compound & symmetry & functional & result \\
\hline
Cs4CdPb3Br12 & Im-3m & PBEsol & cell volume V (Z = 2) 1542 Å³ \\
Cs3NbO8 & I-42m & MACE-MPA-0 (machine-learned potential) & unit cell volume 480.0 Å³; number of atoms in the cell 24; volume per atom 20.00 Å³ \\
monoclinic Pt$_{2}$GeSi & #11 & PBEsol & unit cell volume 124.5 Å³; number of formula units Z 2; volume per atom 15.56 Å³ \\
rhombohedral LiBiSe$_{2}$ & #166 & vdW-DF-cx & volume of the conventional unit cell (hexagonal axes, Z = 3) 289.3 Å³ \\
cubic InBSeF$_{4}$ & #216 & PBE & volume of the conventional unit cell 405.4 Å³; number of formula units Z 4 \\
AlBN2 & P-4m2 & PET-MAD-S 1.6 (machine-learned potential) & unit cell volume (Z = 1) 32.14 Å³ \\
tetragonal TaNbWC$_{3}$ & #107 & PBEsol & volume of the unit cell 128.8 Å³; number of formula units Z 2 \\
tetragonal MgPbO$_{2}$ & #99 & MACE-MPA-0+D3(BJ) (machine-learned potential) & unit cell volume (Z = 1) 67.96 Å³ \\
Sr2CaLa & P4mm & r2SCAN & unit cell volume (Z = 1) 193.6 Å³; volume per atom 48.40 Å³ \\
K2NiF4-type Ba$_{2}$PbO$_{4}$ & - & SevenNet-l3i5 (machine-learned potential) & volume of the conventional unit cell (Z = 2) 259.2 Å³ \\
L12 Ag3Au & Pm-3m & PBEsol & unit cell volume (Z = 1) 66.89 Å³ \\
tetragonal Li$_{4}$MnTe$_{4}$ & #121 & r2SCAN & cell volume V (Z = 2) 512.6 Å³ \\
tetragonal HoTiGe & #129 & LDA & unit cell volume 116.2 Å³; number of atoms in the cell 6 \\
cubic NaDyCu$_{6}$O$_{8}$ & #200 & r2SCAN+U & volume of the conventional unit cell (16 atoms) 169.8 Å³ \\
rhombohedral Co$_{3}$PtNi$_{3}$ & #160 & PET-OMat-S (machine-learned potential) & unit cell volume (hexagonal axes, 21 atoms) 247.0 Å³; volume per atom 11.76 Å³ \\
monoclinic GeSSe & #14 & r2SCAN+D3(BJ) & cell volume V 314.1 Å³; number of atoms in the cell 12 \\
Y4BiTe3 & Cmmm & HSEsol+SOC & volume of the conventional unit cell 457.9 Å³; number of formula units Z 2 \\
Co2Sb2Se5 & P21/m & r2SCAN+rVV10 & unit cell volume (18 atoms) 375.7 Å³ \\
trigonal LiFeMo$_{3}$Cl$_{12}$ & #149 & r2SCAN+U+rVV10 & unit cell volume 386.8 Å³; number of atoms in the cell 17 \\
CeVO4F & Pnma & r2SCAN+U & volume of the conventional unit cell (28 atoms) 417.8 Å³ \\
tetragonal Na$_{2}$HgTe$_{2}$ & #139 & PET-OMAD-S (machine-learned potential) & unit cell volume (10 atoms) 358.2 Å³; volume per atom 35.82 Å³ \\
KHS & P21/m & HSE06 & cell volume V (Z = 2) 142.5 Å³ \\
orthorhombic TiGeSi & #22 & r2SCAN & cell volume (24 atoms) 357.4 Å³ \\
orthorhombic NiAu$_{2}$CuSn$_{2}$ & #71 & r2SCAN & volume of the unit cell 211.6 Å³; number of atoms in the cell 12; volume per atom 17.63 Å³ \\